Simulation summary

We ran revTPSS on YbGa$_{2}$Al$_{2}$ (I4/mmm) and found that its cell volume V is 188.2 Å³, its number of formula units Z is 2 and its volume per atom is 18.82 Å³.